Calculated properties

Crystal, Symmetry, Method, Result
Pb2ZrHfO6, "P4mm, tetragonal", DFT (PBE), volume of the conventional unit cell 147.4 Å³; number of formula units Z 1
KVOBr3Cl, "P1, triclinic", r2SCAN+rVV10, unit cell volume (Z = 1) 175.0 Å³
AgHg2PaBr6, "P-3m1, trigonal", r2SCAN+rVV10, volume of the unit cell 337.0 Å³; number of formula units Z 1; volume per atom 33.70 Å³
CaAl2Bi2, "R-3m, rhombohedral", DFT (PBEsol), "conventional cell volume (hexagonal axes, Z = 3) 448.2 Å³"
Hf5Ga3, "P6_3/mcm, hexagonal", DFT (r2SCAN), cell volume (Z = 2) 311.7 Å³
o'-P2O5, "Pnma, orthorhombic", DFT (r2SCAN), volume of the unit cell 328.4 Å³; number of formula units Z 4
Mg2CdZn3Te6, P3m1, optB86b-vdW, unit cell volume 377.4 Å³; number of formula units Z 1
La8O8STe3, P4/mmm, DFT (PBEsol), volume of the conventional unit cell 419.4 Å³; number of formula units Z 1; volume per atom 20.97 Å³